DFT results

r2SCAN+rVV10 gives the potassium europium cadmium antimonide KEu2Cd2Sb3 (space group Pnma, orthorhombic) a states at the Fermi level per eV per atom of its element (Eu 5d) of 0.055, a states at the Fermi level per eV per atom of its element (Eu 4f) of 0.25, a states at the Fermi level per eV per atom of its element (Cd 4d) of 0.001, a states at the Fermi level per eV per atom of its element (Sb 5s) of 0.002 and a states at the Fermi level per eV per atom of its element (Sb 5p) of 0.052.